First-principles data

AMSET without the carriers' screening of phonons (r2SCAN's bands fitted to HSE06's, with spin-orbit coupling) gives marcasite-type RuTe2 (Pnnm) (temperature: 600, bands: hse06, carriers: electrons, doping: 19) a Seebeck coefficient calculated with AMSET at 600 K and an electron concentration of 10¹⁹ cm⁻³ of -464 μV K⁻¹, a maximum n-type power factor at 600 K (AMSET) of 60.8 μW/(cm K²), a peak n-type thermoelectric power factor S²σ at 600 K along the most favorable axis, from AMSET of 76.3 μW/(cm K²), a ratio of the maximum n-type power factor along the best axis to the worst-axis power factor at the same carrier concentration (AMSET, 600 K) of 1.7 and a peak n-type ZT at 600 K with an assumed lattice thermal conductivity of 1.22.